DFT results

At the DFT (r2SCAN) level, samarium technetium silicide (Sm₂Tc₃Si₄) (P2₁/c, no. 14) shows a unit-cell volume (Z = 2) of 299.0 Å³.
According to DFT (r2SCAN), SrHN (Cmcm, no. 63) has a conventional cell volume of 180.5 Å³ and a number of atoms in the cell of 12.